Calculated properties

* ZrF4 (space group #68): r²SCAN+D3(BJ)-ATM unit cell volume (Z = 4) 244.3 Å³, volume per atom 12.22 Å³
* Cu2Ga2TaSe5 (space group #1): r²SCAN+rVV10 unit cell volume (Z = 8) 1700 Å³
* ScIrAl (space group #62): r2SCAN meta-GGA unit cell volume (12 atoms) 205.7 Å³, volume per atom 17.14 Å³
* ScLu2AlO6 (space group #12): r2SCAN meta-GGA unit cell volume 221.2 Å³, number of formula units Z 2, volume per atom 11.06 Å³
* MgTiAu2 (space group #225): r2SCAN meta-GGA unit cell volume (Z = 4) 273.9 Å³
* Ca2C3 (space group #58): HSE06 hybrid DFT unit cell volume 172.2 Å³, number of formula units Z 2
* CsNd2Br7 (space group Cmc21): r2SCAN meta-GGA unit cell volume 1497 Å³, number of atoms in the cell 40
* Ba2IrAl (space group #160): GGA-PBEsol unit cell volume (hexagonal axes, Z = 3) 421.9 Å³
* ZrTa7Si8 (space group #38): GGA-PBEsol unit cell volume 508.3 Å³, number of formula units Z 2
* Rb2Pb2Cl3IBr2 (space group #25): MACE-MPA-0 (machine-learned potential) unit cell volume (10 atoms) 418.7 Å³
* Mg2SnTe3 (space group #71): MS0 unit cell volume (12 atoms) 338.0 Å³, volume per atom 28.17 Å³
* MoTiN2 (space group #123): rev-vdW-DF2 unit cell volume 39.45 Å³, number of atoms in the cell 4